First-principles data

## Cs2HgTe [Fm-3m]
r²SCAN+rVV10 results
conventional cell volume: 694.2 Å³
number of atoms in the cell: 16
volume per atom: 43.39 Å³

## AlInTi4N2 [P-6m2]
MACE-MPA-0 (machine-learned potential) results
unit cell volume: 111.1 Å³
number of formula units Z: 1

## WTaNb [Imma]
HSE06 results
cell volume: 216.6 Å³
number of formula units Z: 4

## VNb2CN2 [Amm2]
optPBE-vdW results
unit cell volume: 126.2 Å³
number of formula units Z: 2

## AuSr2P [R3m]
r²SCAN results
unit cell volume (hexagonal axes, 12 atoms): 382.9 Å³
volume per atom: 31.91 Å³

## Na5Li3Te4 [P-43m]
PBEsol results
conventional cell volume (12 atoms): 342.5 Å³

## ZnPbSSe [R3m]
PBE results
volume of the unit cell (hexagonal axes, Z = 3): 356.2 Å³
volume per atom: 29.68 Å³

## BaCo2NbN3 [P4/nmm]
r²SCAN results
unit cell volume: 197.5 Å³
number of formula units Z: 2